{"formula": "Al2 In1 P3(0 1 0) surface", "sg": "Cc, no. 9", "case": "terminated by InAlP over P, from the bulk band edges", "xc": "DFT-r2SCAN", "surface EA [eV]": 3.8}
{"formula": "CuAlTeO6", "sg": "P42nm", "case": "(101) surface, ending in O over Al, from the bulk band edges", "xc": "DFT-r2SCAN", "surface EA [eV]": 6.4}
{"formula": "H6 Mg1 Sr2(10-10) surface", "sg": "P-3m1, no. 164", "case": "terminated by H over Sr, from the bulk band edges", "xc": "DFT-r2SCAN", "surface EA [eV]": -0.1}
{"formula": "Ba2La2Se5", "sg": "Cmce", "case": "(001) surface, ending in half a plane of Ba2Se over LaSe2, from the bulk band edges", "xc": "DFT-HSE06", "surface EA [eV]": 2.3}
{"formula": "xilingolite (Pb3Bi2S6)", "case": "(0 0 1)-oriented surface, terminated by S over Pb, from the bulk band edges", "xc": "DFT-HSE06", "surface EA [eV]": 4.4}
{"formula": "Mo1 S4 W1(0001) surface", "sg": "P-3m1, no. 164", "case": "terminated by S over W, S, S and Mo, from the bulk band edges", "xc": "r2SCAN+rVV10", "surface EA [eV]": 4.4}
{"formula": "barium zinc oxysulfide(0 1 0) surface", "sg": "Cmcm, no. 63", "case": "terminated by S over Ba, from the bulk band edges", "xc": "DFT-r2SCAN", "surface EA [eV]": 3.0}
{"formula": "Ca2 Cr1 N3(1 1 0) surface", "sg": "P-1, no. 2", "case": "terminated by Ca over N, from the bulk band edges", "xc": "DFT-r2SCAN", "surface EA [eV]": 0.9}
{"formula": "iron trialuminide(1 1 1) surface", "sg": "P42/mnm, no. 136", "case": "terminated by Al over 2 Al, from the bulk band edges", "xc": "DFT-HSE06", "surface EA [eV]": 4.0}
{"formula": "arsenic dioxide", "case": "sheet", "xc": "LAK", "EA [eV]": 4.5}
{"formula": "BaZnO2", "sg": "P3121", "case": "(10-10) surface, ending in Ba over O, from the bulk band edges", "xc": "DFT-HSE06", "surface EA [eV]": 0.0}
{"formula": "As3 Sb1 Te6(0 0 1) surface", "sg": "P21/m, no. 11", "case": "terminated by Te over Te and As, from the bulk band edges", "xc": "DFT-HSE06", "surface EA [eV]": 4.1}
{"formula": "Mo3 S9 Se1 W2", "case": "sheet", "xc": "DFT-r2SCAN", "remark": "doubtful", "EA [eV]": 4.2}
{"formula": "Ca1 Nb2 O11 P2(0 1 0) surface", "sg": "C2/c, no. 15", "case": "terminated by 2 O over 2 O, from the bulk band edges", "xc": "DFT-r2SCAN", "surface EA [eV]": 5.5}
{"formula": "In6 Mo1 O12(10-11) surface", "sg": "R-3, no. 148", "case": "terminated by InO2 over In, from the bulk band edges", "xc": "DFT-r2SCAN", "surface EA [eV]": 4.4}
{"formula": "Ba3 Bi1 Ir1 O9 Ru1(1 1 0) surface", "sg": "Cc, no. 9", "case": "terminated by a half-occupied layer of Ba2Bi2 over O, 2 O and 2 O, from the bulk band edges", "xc": "DFT-r2SCAN", "surface EA [eV]": 2.6}